First-principles data

[r2SCAN+rVV10] zinc-blende MgSe (space group F-43m, No. 216): e_33,max = 0.28 C/m2, maximum longitudinal piezoelectric strain coefficient = 5.5 pC/N, highest longitudinal piezoelectric g constant = 90.3 mV m/N, maximum shear piezoelectric coefficient = 9.5 pC/N, hydrostatic piezoelectric strain constant = 0.0 pC/N, maximum thickness-mode coupling k_t² for longitudinal bulk acoustic waves = 1.6 %